Simulation summary

At the DFT-r2SCAN level, NpBe2Si2 in P4/nmm shows a cohesive energy Ec of 4.60 eV/atom, a density of states at the Fermi level of 0.33 per eV per atom, a bare Sommerfeld coefficient of 3.90 mJ/(mol K²), a ρ_calc of 7.20 g/cm^3 and a formation enthalpy with spin-orbit coupling of -0.323 eV/atom.
According to DFT-r2SCAN, Ti2Mn3Fe in R-3m has a cohesive energy Ec of 4.06 eV/atom, a density of states at the Fermi level of 0.46 per eV per atom, a bare Sommerfeld coefficient of 6.54 mJ/(mol K²) and a ρ_calc of 6.61 g/cm^3.
According to DFT-r2SCAN, Ba3Sr2Ca in Cmmm has a cohesive energy Ec of 1.96 eV/atom, a density of states at the Fermi level of 1.04 per eV per atom, a bare Sommerfeld coefficient of 14.76 mJ/(mol K²) and a ρ_calc of 2.97 g/cm^3.
According to DFT-r2SCAN, Ce5Am2O13 in R3m has a cohesive energy Ec of 6.65 eV/atom, a density of states at the Fermi level of 0.29 per eV per atom, a bare Sommerfeld coefficient of 13.6 mJ/(mol K²), a ρ_calc of 8.18 g/cm^3 and a formation enthalpy with spin-orbit coupling of -3.604 eV/atom.
According to DFT-r2SCAN, RhIn5 in Pmma has a cohesive energy Ec of 3.15 eV/atom, a density of states at the Fermi level of 0.34 per eV per atom, a bare Sommerfeld coefficient of 4.80 mJ/(mol K²) and a ρ_calc of 8.27 g/cm^3.
At the r2SCAN+rVV10 level, Rb3CePu3S8 in R-3m shows a cohesive energy Ec of 4.81 eV/atom, a density of states at the Fermi level of 0.88 per eV per atom, a bare Sommerfeld coefficient of 31.2 mJ/(mol K²), a ρ_calc of 5.12 g/cm^3 and a formation enthalpy with spin-orbit coupling of -1.964 eV/atom.
At the DFT-r2SCAN level, La3Si in Pnma shows a cohesive energy Ec of 4.57 eV/atom, a density of states at the Fermi level of 0.76 per eV per atom, a bare Sommerfeld coefficient of 7.16 mJ/(mol K²) and a ρ_calc of 5.67 g/cm^3.
At the DFT-r2SCAN level, NbV5Ru6 in Cmmm shows a cohesive energy Ec of 5.92 eV/atom, a density of states at the Fermi level of 1.00 per eV per atom, a bare Sommerfeld coefficient of 28.4 mJ/(mol K²) and a ρ_calc of 9.50 g/cm^3.